Computed values

Compound; Symmetry; Functional; Remark; Result
H₆RhY; R-3m; PET-OMat-S (machine-learned potential); -; "unit cell volume (hexagonal axes) 198.5 Å³; number of formula units Z 3"
chalcopyrite magnesium silicon arsenide; I-42d; PET-OMat-S+D3(BJ) (machine-learned potential); -; unit cell volume (Z = 4) 370.8 Å³
CsF₆KMg₂; Fm-3m; vdW-DF-C09; -; "unit cell volume 556.7 Å³; number of formula units Z 4"
BaCoGe₂Pb; I4mm; SevenNet-l3i5 (machine-learned potential); -; "unit cell volume (10 atoms) 233.9 Å³; volume per atom 23.39 Å³"
Ag₃K₃Sb₂; R-3m; r²SCAN+rVV10; -; "unit cell volume (hexagonal axes) 722.6 Å³; number of formula units Z 3"
Ag₂BaS₂; P-3m1; DFT (r2SCAN); -; "unit cell volume 121.3 Å³; number of formula units Z 1; volume per atom 24.27 Å³"
Ba₃NiTa₂O₉ (barium nickel tantalate); P-3m1; r²SCAN+D4; -; unit cell volume (Z = 1) 202.2 Å³
CGe₅Sn₂; R3m; hybrid DFT (HSE06); -; "unit cell volume (hexagonal axes) 522.5 Å³; number of atoms in the cell 24; volume per atom 21.77 Å³"
huntite-type B₄Fe₃LaO₁₂; -; DFT (PBEsol); not the ground state; "unit cell volume (hexagonal axes, 60 atoms) 613.2 Å³; volume per atom 10.22 Å³"
Ba2Ni3; P-3m1; OFR2; -; "unit cell volume (Z = 1) 134.8 Å³; volume per atom 26.97 Å³"
Hf₃PtS₇Se; P3m1; r²SCAN+D3(BJ); -; unit cell volume (Z = 1) 259.2 Å³
Ag₃HgSe₂; R32; DFT (r2SCAN); -; unit cell volume (hexagonal axes, Z = 3) 406.6 Å³
AsSe₃Sn₄; R-3m; r²SCAN+rVV10; -; "unit cell volume (hexagonal axes) 621.4 Å³; number of atoms in the cell 24"
BaO₆SrTiZr; F-43m; rev-vdW-DF2; -; unit cell volume (40 atoms) 545.4 Å³
Ca₃CuFe₂O₇; Pmc2₁; r²SCAN+U; -; "unit cell volume (26 atoms) 311.5 Å³; volume per atom 11.98 Å³"
ScFeCo2C; P4/mmm; DFT (PBEsol); -; "unit cell volume 53.50 Å³; number of formula units Z 1"